- amorphous 25.2Na<sub>2</sub>O–23Al<sub>2</sub>O<sub>3</sub>–29.6SiO<sub>2</sub>–22.2MgO (mol%): r²SCAN with HSE06's shift (remark: a learned potential made the glass) calculated optical band gap (Tauc) 5.08 eV, index of refraction at 633 nm 1.554
- a-As<sub>24</sub>Sn<sub>10</sub>Se<sub>66</sub>: r²SCAN with HSE06's shift (remark: a learned potential made the glass; this method failed a lab check: Tauc gap, between like materials) calculated optical band gap (Tauc) 1.449 eV
- amorphous Hf59Ta41 oxide: r²SCAN with HSE06's shift (remark: a learned potential made the glass) calculated optical band gap (Tauc) 4.937 eV, index of refraction at 633 nm 2.106
- amorphous As31Ge26Ga12Se31: r²SCAN with HSE06's shift (remark: a learned potential made the glass; this method failed a lab check: Tauc gap, between like materials) calculated optical band gap (Tauc) 0.976 eV
- a-Si<sub>0.89</sub>Zr<sub>0.11</sub>O<sub>0.898</sub>N<sub>0.735</sub>: r²SCAN with HSE06's shift (remark: a learned potential made the glass) calculated optical band gap (Tauc) 3.948 eV, index of refraction at 633 nm 1.837
- amorphous 43.1Al<sub>2</sub>O<sub>3</sub>–19.5La<sub>2</sub>O<sub>3</sub>–27.6ZrO<sub>2</sub>–9.8SiO<sub>2</sub> (mol%): r²SCAN with HSE06's shift (remark: a learned potential made the glass) calculated optical band gap (Tauc) 5.587 eV, index of refraction at 633 nm 1.876
- amorphous Nb51Ta17Ti12Te20 oxide: r²SCAN with HSE06's shift (remark: a learned potential made the glass) calculated optical band gap (Tauc) 3.842 eV, index of refraction at 633 nm 2.180
- amorphous 62ZrO<sub>2</sub>–38SiO<sub>2</sub> (mol%): r²SCAN with HSE06's shift (remark: a learned potential made the glass) calculated optical band gap (Tauc) 5.33 eV, index of refraction at 633 nm 1.933